r2SCAN+U predicts that NaCo2F5 in Cmcm has a C11 of 129 GPa, a C12 of 69.2 GPa, a C13 of 49.0 GPa, a C22 of 93.3 GPa, a C23 of 45.7 GPa and a C33 of 130 GPa. DFT (r2SCAN) predicts that Fe2Pt6Rh in C2/m has a C11 of 363 GPa, a C12 of 198 GPa, a C13 of 174 GPa, a C22 of 307 GPa, a C23 of 210 GPa and a C33 of 346 GPa. DFT (r2SCAN) predicts that MgNb4S8 in P63/mmc has a C11 of 192 GPa, a C12 of 53.2 GPa, a C13 of 21.6 GPa, a C33 of 81.8 GPa and a C44 of 27.5 GPa. r2SCAN+rVV10 predicts that TlAuCl3 in C2/m has a C11 of 28.7 GPa, a C12 of 10.8 GPa, a C13 of 14.3 GPa, a C22 of 43.9 GPa, a C23 of 9.1 GPa and a C33 of 19.8 GPa. DFT (r2SCAN) predicts that Ru5SiTa2 in Pbam has a C44 of 169 GPa, a C55 of 171 GPa and a C66 of 102 GPa. DFT (r2SCAN) gives Ba2F6OTi in Cc a C46 of 1.6 GPa. DFT (r2SCAN) predicts that PuSi in Pnma has a C44 of 54.5 GPa, a C55 of 48.2 GPa and a C66 of 81.1 GPa. r2SCAN+U gives GaO8V3 in Cm a C11 of 304 GPa, a C12 of 132 GPa, a C13 of 87.7 GPa, a C22 of 253 GPa, a C23 of 96.1 GPa and a C33 of 190 GPa. DFT (r2SCAN) predicts that Ga2Mg3Zn9 in Immm has a C11 of 125 GPa, a C12 of 50.0 GPa, a C13 of 43.9 GPa, a C22 of 109 GPa, a C23 of 57.4 GPa and a C33 of 98.7 GPa. DFT (r2SCAN) predicts that N2OZr2 in P1 has a C44 of 99.6 GPa, a C55 of 94.5 GPa, a C66 of 96.5 GPa, a C14 of -0.6 GPa, a C15 of -0.3 GPa and a C16 of -1.0 GPa. r2SCAN+rVV10 and r2SCAN predicts that CdMgTe2 in Cm has a C11 of 65.0 GPa, a C12 of 26.7 GPa, a C13 of 30.2 GPa, a C22 of 62.6 GPa, a C23 of 33.4 GPa and a C33 of 57.2 GPa. DFT (r2SCAN) predicts that Re3S6Tl2 in C2/c has a C46 of -1.1 GPa. r2SCAN+rVV10 predicts that Bi2RhY6 in P-62m has a C11 of 106 GPa, a C12 of 48.4 GPa, a C13 of 44.0 GPa, a C33 of 101 GPa and a C44 of 44.3 GPa. r2SCAN+rVV10 predicts that HLiO4S in P21/c has a C46 of -8.3 GPa. DFT (r2SCAN) gives AuLaSnSr in F-43m a C11 of 89.7 GPa, a C12 of 31.0 GPa and a C44 of 22.2 GPa. r2SCAN+rVV10 predicts that As2O2Cl6 in P21/c has a C44 of 9.8 GPa, a C55 of 6.6 GPa, a C66 of 6.8 GPa, a C15 of 2.6 GPa, a C25 of -1.0 GPa and a C35 of 0.4 GPa. r2SCAN+rVV10 predicts that NbSSe in R3m has a C11 of 173 GPa, a C12 of 54.2 GPa, a C13 of 8.8 GPa, a C33 of 48.0 GPa, a C44 of 12.9 GPa and a C14 of 3.0 GPa. DFT (r2SCAN) gives Ir3Ni13 in Amm2 a C44 of 155 GPa, a C55 of 143 GPa and a C66 of 147 GPa. DFT (r2SCAN) gives GaNi4V in C2/m a C11 of 313 GPa, a C12 of 194 GPa, a C13 of 127 GPa, a C22 of 271 GPa, a C23 of 177 GPa and a C33 of 308 GPa. DFT (r2SCAN) gives monoclinic Cu2GeS3 a C11 of 145 GPa, a C12 of 56.5 GPa, a C13 of 47.6 GPa, a C22 of 146 GPa, a C23 of 48.4 GPa and a C33 of 143 GPa. r2SCAN+rVV10 gives AsGe2La6Te3 in C2/m a C44 of 62.9 GPa, a C55 of 30.7 GPa, a C66 of 25.3 GPa, a C15 of 17.6 GPa, a C25 of -9.2 GPa and a C35 of -7.3 GPa. DFT (r2SCAN) gives γ-F6Na2Zr a C11 of 85.6 GPa, a C12 of 32.2 GPa, a C13 of 27.0 GPa, a C22 of 72.0 GPa, a C23 of 27.4 GPa and a C33 of 93.1 GPa. DFT (r2SCAN) gives Ge2O6Ti in C2/c a C44 of 50.8 GPa, a C55 of 57.9 GPa, a C66 of 65.5 GPa, a C15 of 13.6 GPa, a C25 of -4.1 GPa and a C35 of -1.6 GPa. r2SCAN+rVV10 predicts that As2AuBa2Cu in P-6m2 has a C11 of 119 GPa, a C12 of 42.7 GPa, a C13 of 36.0 GPa, a C33 of 83.3 GPa and a C44 of 33.9 GPa. DFT (r2SCAN) gives CuGeLa3S7 in P63 a C11 of 114 GPa, a C12 of 37.9 GPa, a C13 of 45.9 GPa, a C33 of 93.8 GPa and a C44 of 34.7 GPa. DFT (r2SCAN) gives GaSc2Si in P21/m a C44 of 93.6 GPa, a C55 of 63.5 GPa, a C66 of 58.5 GPa, a C15 of -17.0 GPa, a C25 of 9.4 GPa and a C35 of -1.8 GPa. DFT (r2SCAN) predicts that AuP2PtSr2 in P-6m2 has a C11 of 172 GPa, a C12 of 85.8 GPa, a C13 of 36.1 GPa, a C33 of 110 GPa and a C44 of 34.3 GPa. r2SCAN+rVV10 gives AsS in Pbcn a C11 of 70.8 GPa, a C12 of 11.6 GPa, a C13 of 24.6 GPa, a C22 of 49.6 GPa, a C23 of 2.4 GPa and a C33 of 37.5 GPa. DFT (r2SCAN) predicts that NP2Sc6 in P21/c has a C46 of -2.6 GPa. DFT (r2SCAN) predicts that SrPt4As6 in C2/c has a C11 of 199 GPa, a C12 of 109 GPa, a C13 of 60.9 GPa, a C22 of 219 GPa, a C23 of 70.9 GPa and a C33 of 247 GPa. r2SCAN+rVV10 gives C28H26Si2 in P-1 a C24 of 0.5 GPa, a C25 of 0.8 GPa, a C26 of -0.7 GPa, a C34 of 2.0 GPa, a C35 of 0.8 GPa and a C36 of 2.0 GPa. DFT (r2SCAN) gives CoHfIr in Imma a C11 of 378 GPa, a C12 of 121 GPa, a C13 of 186 GPa, a C22 of 388 GPa, a C23 of 140 GPa and a C33 of 342 GPa.